Calculated properties

r2SCAN predicts that Fe1 Ni4 S4 [I-42m] has an interband contribution to ε2 at 0.5 eV of 41, an interband contribution to ε2 at 0.75 eV of 15, an interband contribution to ε2 at 1 eV of 14, an interband contribution to ε2 at 1.25 eV of 21, an interband contribution to ε2 at 1.5 eV of 26 and an interband contribution to ε2 at 2 eV of 15.
r2SCAN gives Ge3 Ni1 Sr2 [Pmm2] an interband contribution to ε2 at 3 eV of 10 and an interband contribution to ε2 at 5 eV of 7.1.